crystal	symmetry	case	theory	remark	formation energy with Fermi level in mid gap [eV]
Al₂GeSe	I4̄2d	selenium-on-germanium antisite defect, in the growth that favours it most	r²SCAN with HSE06 band edges	further charges may be stable	1.07
Na₂AuSb (sodium gold antimonide)	Cmcm	tellurium atom occupying an antimony lattice site, in the growth that favours it most	r²SCAN+rVV10 with HSE06 band edges	further charges may be stable	0.46
LaZn3As3	Pnma	Zn on As's site, site 4c at 0.14 0.25 0.57, in the growth that favours it most	r²SCAN with HSE06 band edges	-	1.50
Mg₂Al₄Si₅O₁₈	Cccm	missing magnesium atom, in the growth that favours it most	r²SCAN with HSE06 band edges	further charges may be stable	2.28
ZnSnF₆ (zinc tin fluoride)	R3̄	lithium atom occupying a zinc lattice site, in the growth that favours it most	r²SCAN with HSE06 band edges	further charges may be stable	0.11
sillimanite (Al₂SiO₅)	-	nitrogen atom occupying an oxygen lattice site, site 8d at 0.22 0.01 0.87, in the growth that favours it most	r²SCAN with HSE06 band edges	further charges may be stable	1.81
TeSe₂	R3̄m	interstitial hydrogen atom, in the growth that favours it most	r²SCAN+rVV10 with HSE06 band edges	-	0.89
ErMoO₄Cl	C2/m	sulfur atom occupying a chlorine lattice site, in the growth that favours it most	r²SCAN with HSE06 band edges	-	1.84
SrSnTeO₆	P312	nitrogen atom occupying an oxygen lattice site, in the growth that favours it most	r²SCAN with HSE06 band edges	-	4.20
Cd₂P₆O₁₇	P2₁/c	chlorine atom occupying an oxygen lattice site, site 4e at 0.45 0.64 0.58, in the growth that favours it most	r²SCAN with HSE06 band edges	By its imaginary polar vibration the perfect crystal would distort at 0 K, and these numbers are for the undistorted form	1.02
ScVO₄ (scandium vanadium oxide)	Cmcm	oxygen self-interstitial, in the growth that favours it most	r²SCAN with HSE06 band edges	-	2.77
Ag₂HgI₄ (silver mercury iodide)	P4̄2m	lithium atom occupying a mercury lattice site, in equilibrium with the phases into which the crystal would decompose	r²SCAN+rVV10 with HSE06 band edges	further charges may be stable	0.36